DFT results

When CdSnSb2 (Pmn21) is calculated with DFT-LDA (remark: doubtful: it includes the strain energy of another functional's geometry), the energy per atom referenced to the I-42d atomic arrangement is 34.42 meV atom⁻¹.